Calculated properties

* cubic LiTaRuSi [F-43m, No. 216]: hybrid DFT (HSE06) calculated VBM–CBM gap 1.1 eV